Computed values

MgTe in F-43m, holes by HSE06 + SOC → (PF/τ)_max (300 K) 8.3 ×10¹⁰ W/(m K² s), (PF/τ)_max (600 K) 25 ×10¹⁰ W/(m K² s), (PF/τ)_max (900 K) 48 ×10¹⁰ W/(m K² s)